DFT results

r2SCAN gives YMg8Cu4 [I4/mmm] a shear modulus of 28.3 GPa, a Young's modulus of 73.5 GPa, a Poisson ratio of 0.30, a density of 3.73 g/cm³, a hydrostatic bulk modulus of 60.4 GPa and a universal anisotropy index of 0.91.